When tetragonal InHfRh$_2$ (P4/mmm) is calculated with r2SCAN, the main component V$_{zz}$ of the EFG tensor at In is -4.44 ×10²¹ V/m², the (V$_{xx}$ − V$_{yy}$)/V$_{zz}$ at the In site is 0.00, the size of the In NMR quadrupolar coupling C$_Q$ is 82.9 MHz and the frequency of the uppermost In NQR line is 13.8 MHz.

We ran r2SCAN+rVV10 on Rb5CeO4 (Cmmm) and found that its electron count per formula unit in the interstitial region is 0.29.

When In2SnGeBr6 (P4mm) is calculated with r2SCAN+rVV10, the energy above the convex hull is 159 meV per atom, the cohesive energy per atom is 2.82 eV per atom, the D$_{calc}$ is 4.16 g/cm³ and the heat of formation with spin-orbit effects included is -0.638 eV per atom.

We ran HSE06 with spin–orbit coupling on electrons in the conduction band of trigonal bismuth(III) telluride (P$\bar{3}$m1) and found that its S (300 K, doping 1e+18 cm⁻³) is -164 μV K⁻¹, its S (300 K, doping 1e+19 cm⁻³) is -155 μV K⁻¹ and its S (300 K, doping 1e+20 cm⁻³) is -33 μV K⁻¹.

We ran r2SCAN on orthorhombic Pu$_3$LiCs$_4$O$_{12}$ (Fmm2) and found that its effective mass of electrons is 3.90 m0.

We ran r2SCAN+rVV10 on R-3m Sr3P2O8(0001) on P63/mmc MoTe2(0001) and found that its interfacial work of separation is 0.315 J/m², its shortest nearest-neighbor distance across the interface is 3.36 Å and its dipole-induced potential shift at the interface is -0.377 eV.

We ran r2SCAN on trigonal Sn$_2$NbHf$_3$C$_2$ (P3m1) and found that its occupation n_5d per Hf atom is 3.0, its occupation n_4d per Nb atom is 4.2, its occupied Nb 4d band center relative to the Fermi level is -3.05 eV, its occupation n_5s per Sn atom is 1.4, its occupied Sn 5s band center relative to the Fermi level is -7.94 eV and its occupation n_5p per Sn atom is 2.7.

When orthorhombic PdY (Cmcm) is calculated with r2SCAN, the D$_{calc}$ is 7.275 g/cm³, the mean nearest-neighbour distance is 2.912 Å, the lattice constant a is 3.711 Å, the cell parameter along the b axis is 10.51 Å, the cell length c is 4.571 Å and the average Pd-site bond length (2 nearest neighbors) is 2.907 Å.